DFT results

| Crystal | Symmetry | Case | Method | Remark | Result |
|---|---|---|---|---|---|
| amorphous 25.2Al$_2$O$_3$-7.3Nb$_2$O$_5$-67.5TeO$_2$ (mol%) | - | - | r²SCAN+rVV10 | a learned potential made the glass; this method failed its lab check; its conductivities tend to be low | AF thermal conductivity at 300 K 0.627 W m⁻¹ K⁻¹; thermal diffusivity D at T = 300 K 0.296 mm²/s |
| Pd$_9$Ti$_2$Y | P4/mmm, No. 123 | Pt-on-Pd substitution (site 4 of 4), 1-in-18 replacement | vdW-DF2 | - | electronic density of states near the Fermi level (within about 0.4 eV) 0.310 states/eV per atom |
| amorphous 52ZnO-30SiO$_2$-18WO$_3$ (mol%) | - | - | r²SCAN+rVV10 | a learned potential made the glass | Cahill-Pohl minimum thermal conductivity at 300 K 0.80 W m⁻¹ K⁻¹; Cahill minimum lattice thermal conductivity κ$_{min}$ at high temperature 0.87 W m⁻¹ K⁻¹; longitudinal speed of sound 4.30 km/s; shear wave speed 2.25 km/s |
| Al$_2$Ga$_2$P$_3$N | R3m, No. 160 | - | PET-OMat-S (machine-learned potential) | - | lowest zone-center optical phonon frequency (negative if imaginary) 65.59 cm^-1 |
| Mg$_2$SiSe$_4$ | Fd$\bar{3}$m, No. 227 | - | optB88-vdW | doubtful: the gap is so narrow that the bands may be crossed or inverted | theoretical electronic band gap 0.0 eV |
| Ca$_3$SeO$_6$ | R$\bar{3}$, No. 148 | - | r²SCAN | - | first-neighbor distance r(Se–O) 1.81 Å; first-neighbor distance r(Ca–O) 2.29 Å |
| BaNi | P63/mmc | - | r²SCAN+rVV10 | - | σ$_{abs}$/V for a small spherical nanoparticle in water at λ = 400–700 nm 19 μm²/μm³; σ$_{abs}$/V for a small spherical nanoparticle in water at λ = 700–1350 nm 8.5 μm²/μm³ |
| Al$_3$In$_5$Ba$_2$ | P$\bar{4}$m2, No. 115 | -0.75% (001) biaxial strain | r²SCAN | doubtful | electronic density of states near the Fermi level (within about 0.2 eV) 0.246 states/eV per atom |